PBEsol+SOC run on tetragonal intermetallic Ti2NiAg (P4/mmm, No. 123), on the lattice of Sc2NiAg finished: magnetic moment = 0.40 μB per atom
HSE06 run on orthorhombic intermetallic LaYPt2 (Amm2, No. 38), +1.6% biaxial strain in the (001) plane finished: lowest optical phonon at the zone centre (negative if imaginary) = 63.13 cm⁻¹
BEEF-vdW run on monoclinic indium tantalum oxide (InTaO4) (C2/m, No. 12) finished: calculated band gap = 3.25 eV
r2SCAN with HSE06 band edges run on monoclinic lead titanium oxide (PbTiO3) (C2/c, No. 15), native Pb interstitial (Pb_i) (remark: further charges may be stable) finished: zero phonon line (hole capture at charge +1) = 2.30 eV, relaxation energy (hole capture at charge +1) = 0.57 eV, emission peak if radiative (hole capture at charge +1) = 1.73 eV, emission width at 300 K (hole capture at charge +1) = 0.45 eV
r2SCAN run on B2 CdGd finished: mean Bader charge (Gd) = 1.19 e, mean Bader charge (Cd) = -1.19 e
r2SCAN+rVV10 run on monoclinic rubidium aluminum antimonide (Rb2Al2Sb3) (C2/m, No. 12) finished: mean phonon frequency (Rb) = 73 cm-1, mean phonon frequency (Al) = 234 cm-1, mean phonon frequency (Sb) = 99 cm-1
r2SCAN run on cubic intermetallic Mg2AgAu (Fm-3m, No. 225) finished: volume = 17.6 Å³ per atom
PET-OMat-S (machine-learned potential) run on Li2VI3F (Immm) finished: lowest optical phonon at the zone centre (negative if imaginary) = -171.8 cm⁻¹
r2SCAN run on orthorhombic intermetallic ScZr3Ir4 (Pmmm, No. 47) finished: elastic constant (C44) = 54.6 GPa, elastic constant (C55) = 62.6 GPa, elastic constant (C66) = 62.6 GPa
r2SCAN run on monoclinic Sr2Ba3Si2N6 (C2/c, No. 15) finished: elastic constant (C46) = -8.0 GPa
r2SCAN run on Sr2PtAgSn2 (Pmc21) finished: mean interband ε2 from 800 to 2500 nm = 27
r2SCAN shifted to the HSE06 gap + spin-orbit coupling run on trigonal yttrium bismuth tungsten oxide (YBiWO6) (P-31c, No. 163) finished: refractive index at long wavelengths = 2.37, electronic permittivity = 5.63, refractive index at 589 nm = 2.52, birefringence at long wavelengths = 0.060, birefringence at 589 nm = 0.047, onset of direct absorption at 1 per μm = 3.04 eV